[r2SCAN+U] CrF₆MoRb (No. 15): average spin moment per Cr atom including induced moments = 4 μ_B, average spin moment per Mo atom including induced moments = 3 μ_B
[r²SCAN] CoPdZn₂ (No. 123): average spin moment per Co atom including induced moments = 1.49 μ_B
[r2SCAN+U+rVV10] C₁₂H₁₈MnO₁₄S₂ (No. 2): average spin moment per Mn atom including induced moments = 5 μ_B
[r²SCAN] Ti3Mn3Ge2Si (P-62m): average spin moment per Mn atom including induced moments = 2.54 μ_B
[r²SCAN] PdPt₃Ru₂ (No. 123): average spin moment per Ru atom including induced moments = 0.84 μ_B
[r2SCAN+U] Ba₂O₆WY (No. 166): average spin moment per W atom including induced moments = 1 μ_B
[r2SCAN+U] MgMn₂O₈P₂ (No. 38): average spin moment per Mn atom including induced moments = 5 μ_B
[r²SCAN] post-perovskite CaIrO₃: average spin moment per Ir atom including induced moments = 0.90 μ_B
[r²SCAN] Cr₈FeMn₃O₁₆ (No. 8): average spin moment per Fe atom including induced moments = 3.88 μ_B
[r2SCAN+rVV10] PdRuCl6 (C2/m): average spin moment per Ru atom including induced moments = 2 μ_B
[r²SCAN] Cu₂F₂O₄Sr₃ (No. 139): average spin moment per Cu atom including induced moments = 0.58 μ_B
[r2SCAN+U+rVV10] Cl₈Hg₂MnRb (No. 2): average spin moment per Mn atom including induced moments = 4 μ_B
[r2SCAN+U] CrO₄Ti (No. 13): average spin moment per Cr atom including induced moments = 2 μ_B
[r²SCAN] O₆SbSr₃ (No. 148): average spin moment per O atom including induced moments = 0.17 μ_B
[r²SCAN] Ba₂MoO₄ (No. 71): average spin moment per Mo atom including induced moments = 1.73 μ_B
[r2SCAN+U] CaCrF₆ (No. 148): average spin moment per Cr atom including induced moments = 2 μ_B
[r2SCAN+U] BaF₈Fe₂ (No. 5): average spin moment per Fe atom including induced moments = 5 μ_B
[r²SCAN] Cr₅NiO₉ (No. 147): average spin moment per Ni atom including induced moments = 1.83 μ_B
[r2SCAN+U] F₆Li₂NiTl₂ (No. 166): average spin moment per Ni atom including induced moments = 2 μ_B
[r²SCAN] MoMn2 (Fd-3m) (remark: The state that began with all its spins parallel has moments of quite other sizes, and lies 190 meV per spin above this order in r2SCAN, which is far less than in the model. So its spins don't follow the model, and none of these values can be relied on): average spin moment per Mn atom including induced moments = 2.81 μ_B